First-principles data

Crystal  Symmetry  Method  Remark  Result
Fe2CoAl  P4/mmm  EAM (force field)  doubtful: it relaxed to a cell whose proportions differ from the given one's by over 8%  unit cell volume 49.64 Å³; number of atoms in the cell 4; volume per atom 12.41 Å³
Ag2S2SeSiTeZn  P1, No. 1  HSE06  -  unit cell volume (8 atoms) 191.1 Å³
Ag2WO4  Fd-3m  PBEsol  -  unit cell volume (Z = 8) 796.0 Å³
Fe6H3MnNb2Ta4  R32, No. 155  r²SCAN  -  unit cell volume (hexagonal axes, 48 atoms) 593.8 Å³